Calculated properties

C₂H₆Te₂ (space group C2/c) was studied in r2SCAN+rVV10 shifted to the HSE06 gap, where its calculated absorption edge offset above Eg equals 0.01 eV, its direct absorption onset at α = 10 μm⁻¹ equals 2.21 eV, its absorption coefficient at 589 nm from direct transitions equals 0.00 per μm and its η_max of an ideal 0.5 μm thick solar cell (direct transitions only) equals 20.2 %.

ordered CdSe₀.₈Te₀.₂ (space group R3m) was studied in r2SCAN, where its hole effective mass mh* harmonically averaged over directions equals 0.280 m0.

Within r2SCAN, the complex formed by a Cu interstitial defect and a C substitutional on O in m-HfO₂ (remark: a level of C_O–Cu_i may be missing) is found to have a metastable transition level ε(+3/+2) measured from the VBM of 1.80 eV, a metastable transition level ε(+2/+1) measured from the VBM of 1.82 eV and a metastable transition level ε(+1/0) measured from the VBM of 1.57 eV.

Within r2SCAN, Pd₃Te₂(011̄2) (space group R32) (outermost layer a half-occupied layer of Pd, subsurface Pd and Te) is found to have a work function φ of 4.79 eV.

C₁₅H₁₁Cl₂NOS (space group P1̄) was studied in r2SCAN+rVV10, where its C–H nearest-neighbor distance equals 1.08 Å, its C–O nearest-neighbor distance equals 1.22 Å, its first-neighbor distance r(C–C) equals 1.38 Å, its C–N nearest-neighbor distance equals 1.38 Å, its C–Cl nearest-neighbor distance equals 1.74 Å and its C–S nearest-neighbor distance equals 1.80 Å.

SrPd₂Ag₄ (space group I4/mmm) was studied in r2SCAN, where its K0 equals 92 GPa.

Within r2SCAN, Y₂RhAl (space group P2₁/m) is found to have a Rh–Al nearest-neighbor distance of 2.57 Å and an Y–Rh nearest-neighbor distance of 2.82 Å.

CaO₂ (space group Cmcm) was studied in PBEsol, where its calculated smallest valence-to-conduction band gap at the same k-point equals 2.862 eV.

Within HSE06, interstitial H in GaAl2As3 (space group Cc) is found to have a transition level ε(+1/-1) measured from the VBM of 0.95 eV and a transition level ε(+1/-1) measured down from the CBM of 1.12 eV.

NaF₅ (space group I4₁/amd) was studied in evGW0@PBEsol, where its optical absorption threshold at 10 per micron equals 2.160 eV, its optical reflectance for 589 nm light equals 44.53 %, its index of refraction at 589 nm equals 5.004, its k at 589 nm equals 0.182, its index of refraction at 193 nm equals 0.394 and its k at 193 nm equals 0.303.

AgCd2GaTe4 (space group I-42m) was studied in HSE06, where its calculated smallest direct band-gap energy Eg,dir equals 1.39 eV.

Within HSE06, RbHgI₃ (space group P2₁/c) is found to have a calculated energy gap of 3.08 eV.

Within r2SCAN+rVV10, BaAs₂Te₄ (space group Fdd2) is found to have a VB1–VB2 splitting of 0.17 eV.

Within LDA, CdAlAsTe (space group R3m) is found to have an elastic modulus C13 of 39.52 GPa, an elastic modulus C33 of 115.4 GPa, an elastic modulus C44 of 21.39 GPa, a Hill-averaged Poisson ratio of 0.319, an isotropic aggregate VP of 4.222 km s⁻¹ and a transverse elastic wave velocity in the polycrystal of 2.179 km s⁻¹.

Li₂PmErSe₄ (space group P2/m) was studied in r2SCAN, where its V/N equals 23.6 Å³ per atom.

Within r2SCAN, Y3Pt5Cu2 (space group P4/mbm) is found to have an optical absorption per unit volume of a small spherical particle in water between 400 and 700 nm of 20 μm²/μm³ and an optical absorption per unit volume of a small spherical particle in water between 700 and 1350 nm of 4.6 μm²/μm³.